DFT results

Crystal; Space group; Functional; ρ_calc [g/cm3]; Formation energy with respect to competing phases [meV atom⁻¹]; Atomisation energy per atom [eV per atom]; Electronic density of states at the Fermi level N(E_F) [per eV per atom]
Li2BC; R3m; PBE; 1.52; 2; 4.62; 0.15